Within r²SCAN, IrBe3 (space group C2/m) is found to have a volume of the unit cell of 152.5 Å³, a number of atoms in the cell of 16 and a volume per atom of 9.530 Å³. Sb2C6PF9 (space group Pm) was studied in r2SCAN+rVV10, where its unit cell volume equals 253.1 Å³ and its number of atoms in the cell equals 18. PbHg4S4Se (space group R3m) was studied in PBEsol+D3(BJ), where its unit cell volume (hexagonal axes) equals 819.6 Å³, its number of formula units Z equals 3 and its volume per atom equals 27.32 Å³. Within r²SCAN, MnP-type palladium monogermanide (space group Pnma) is found to have a unit cell volume (Z = 4) of 129.1 Å³ and a volume per atom of 16.14 Å³. Within vdW-DF2, K2CdBr2Cl2 (space group C2/m) is found to have a cell volume of 452.5 Å³, a number of formula units Z of 2 and a volume per atom of 32.32 Å³. Within GGA-PBEsol, Na2Pt (space group Fm-3m) is found to have a unit cell volume (Z = 4) of 304.0 Å³. gold monosulfide (space group P2_1/c) was studied in r2SCAN+rVV10, where its cell volume equals 335.8 Å³ and its number of formula units Z equals 8. LuGaO3 (space group C2/m) was studied in r²SCAN, where its unit cell volume equals 258.5 Å³ and its number of formula units Z equals 4.